First-principles data

Within GFN1-xTB (tight binding), ZrMo3S8 [P-6m2] (remark: doubtful: it relaxed to a cell whose proportions differ from the given one's by over 8%) is found to have a unit cell volume (Z = 1) of 223.4 Å³.
Within DFT-PBEsol, Na₃CuO₃ [No. 136] is found to have a unit cell volume of 372.5 Å³ and a number of atoms in the cell of 28.
AgAu2Sn [Pmm2] was studied in MACE-MPA-0 (machine-learned potential), where its unit cell volume equals 157.1 Å³ and its number of atoms in the cell equals 8.
BaAsP₂ [No. 2] was studied in DFT-r2SCAN, where its unit cell volume equals 208.4 Å³, its number of formula units Z equals 2 and its volume per atom equals 26.05 Å³.
Within DFT-r2SCAN, GaIn₃N₃As [No. 156] is found to have a unit cell volume of 137.2 Å³, a number of atoms in the cell of 8 and a volume per atom of 17.15 Å³.
VWMoRu [No. 216] was studied in DFT-r2SCAN, where its unit cell volume (16 atoms) equals 234.3 Å³.
TeSe₂ [No. 5] was studied in DFT (LDA) (remark: doubtful: it relaxed to a cell whose proportions differ from the given one's by over 8%), where its unit cell volume equals 152.6 Å³ and its number of formula units Z equals 2.
Sr₂Bi₃ [No. 139] was studied in DFT-r2SCAN, where its unit cell volume (Z = 2) equals 373.1 Å³.
Within DFT-r2SCAN, CaGa₂S₄ [No. 66] is found to have a unit cell volume (28 atoms) of 621.3 Å³ and a volume per atom of 22.19 Å³.
LaRh₂SnSi [No. 129] was studied in DFT-r2SCAN, where its unit cell volume equals 193.9 Å³, its number of formula units Z equals 2 and its volume per atom equals 19.39 Å³.
Within PET-OMAD-S (machine-learned potential), HfZrB [No. 10] is found to have a unit cell volume (12 atoms) of 194.3 Å³.
Mn₂IrGe [No. 123] was studied in r2SCAN+rVV10, where its unit cell volume equals 55.59 Å³ and its number of formula units Z equals 1.